Simulation summary

Within DFT-r2SCAN, ilmenite-type SnCaO3 is found to have a conventional cell volume (hexagonal axes, 30 atoms) of 404.1 Å³ and a volume per atom of 13.47 Å³. Within DFT (LDA), CeFeC2 (space group Cc) is found to have a conventional cell volume of 192.0 Å³ and a number of formula units Z of 4. Ga2SnTe4 (space group P4/n) was studied in r2SCAN+rVV10, where its conventional cell volume (Z = 2) equals 438.3 Å³ and its volume per atom equals 31.31 Å³. Within DFT-PBEsol, AuAg5Pd2Hf4 (space group I4mm, No. 107) is found to have a conventional cell volume (Z = 2) of 419.1 Å³ and a volume per atom of 17.46 Å³.